Computed values

formula	symmetry	theory	result
orthorhombic AgMoO2(AsO4)	P212121	DFT (r2SCAN)	arsenic electric field gradient (Vzz) -4.97 ×10²¹ V/m²; As quadrupolar asymmetry parameter ηQ 0.23; modulus of the arsenic nuclear quadrupole coupling e²Qq/h 37.4 MHz; highest As NQR frequency 18.9 MHz
Na6CaBr8	Fm-3m	r2SCAN+rVV10	sodium electric field gradient (Vzz) 0.025 ×10²¹ V/m²; Na quadrupolar asymmetry parameter ηQ 0.26; modulus of the sodium nuclear quadrupole coupling e²Qq/h 0.063 MHz; highest Na NQR frequency 0.032 MHz; calcium electric field gradient (Vzz) 0.00 ×10²¹ V/m²
monoclinic Tl2HgBr4	C2/m	r2SCAN+rVV10	thallium electric field gradient (Vzz) 5.34 ×10²¹ V/m²; Tl quadrupolar asymmetry parameter ηQ 0.73
monoclinic P2NHF4	P21/c	r2SCAN+rVV10	nitrogen electric field gradient (Vzz) -6.79 ×10²¹ V/m²; N quadrupolar asymmetry parameter ηQ 0.27; modulus of the nitrogen nuclear quadrupole coupling e²Qq/h 3.35 MHz; highest N NQR frequency 2.74 MHz; hydrogen electric field gradient (Vzz) 3.41 ×10²¹ V/m²; H quadrupolar asymmetry parameter ηQ 0.12
triclinic C10H22Br2N4O2	P-1	r2SCAN+rVV10	oxygen electric field gradient (Vzz) -14.2 ×10²¹ V/m²; O quadrupolar asymmetry parameter ηQ 0.42; modulus of the oxygen nuclear quadrupole coupling e²Qq/h 8.80 MHz; highest O NQR frequency 2.56 MHz; bromine electric field gradient (Vzz) 6.07 ×10²¹ V/m²; Br quadrupolar asymmetry parameter ηQ 0.61
Ag2Au3Zn3	Immm	DFT (r2SCAN)	silver electric field gradient (Vzz) -1.04 ×10²¹ V/m²; Ag quadrupolar asymmetry parameter ηQ 0.09
tetragonal CrFeNi2	P4/mmm	DFT (r2SCAN)	chromium electric field gradient (Vzz) -0.42 ×10²¹ V/m²; Cr quadrupolar asymmetry parameter ηQ 0.00; modulus of the chromium nuclear quadrupole coupling e²Qq/h 1.53 MHz; highest Cr NQR frequency 0.763 MHz; iron electric field gradient (Vzz) 0.89 ×10²¹ V/m²; Fe quadrupolar asymmetry parameter ηQ 0.00
tetragonal BaNi2S3	P41212	DFT (r2SCAN)	barium electric field gradient (Vzz) 3.04 ×10²¹ V/m²; Ba quadrupolar asymmetry parameter ηQ 0.41; modulus of the barium nuclear quadrupole coupling e²Qq/h 17.4 MHz; highest Ba NQR frequency 8.92 MHz; nickel electric field gradient (Vzz) -9.89 ×10²¹ V/m²; Ni quadrupolar asymmetry parameter ηQ 0.69
W2MoCr	P4/mmm	DFT (r2SCAN)	tungsten electric field gradient (Vzz) 0.03 ×10²¹ V/m²; molybdenum electric field gradient (Vzz) 2.22 ×10²¹ V/m²; Mo quadrupolar asymmetry parameter ηQ 0.00; modulus of the molybdenum nuclear quadrupole coupling e²Qq/h 1.18 MHz; highest Mo NQR frequency 0.354 MHz; chromium electric field gradient (Vzz) -1.42 ×10²¹ V/m²
monoclinic HfTiNb2C4	P2/m	DFT (r2SCAN)	hafnium electric field gradient (Vzz) 2.46 ×10²¹ V/m²; Hf quadrupolar asymmetry parameter ηQ 0.68; modulus of the hafnium nuclear quadrupole coupling e²Qq/h 201 MHz; highest Hf NQR frequency 41.0 MHz; titanium electric field gradient (Vzz) 0.81 ×10²¹ V/m²; Ti quadrupolar asymmetry parameter ηQ 0.91
orthorhombic YSn	Cmcm	DFT (r2SCAN)	yttrium electric field gradient (Vzz) -0.80 ×10²¹ V/m²; Y quadrupolar asymmetry parameter ηQ 0.92; tin electric field gradient (Vzz) -13.5 ×10²¹ V/m²; Sn quadrupolar asymmetry parameter ηQ 0.29
rhombohedral Rb4IO6	R-3c	DFT (r2SCAN)	iodine electric field gradient (Vzz) -0.80 ×10²¹ V/m²; I quadrupolar asymmetry parameter ηQ 0.00; modulus of the iodine nuclear quadrupole coupling e²Qq/h 13.3 MHz; highest I NQR frequency 3.99 MHz; oxygen electric field gradient (Vzz) 12.2 ×10²¹ V/m²; O quadrupolar asymmetry parameter ηQ 0.71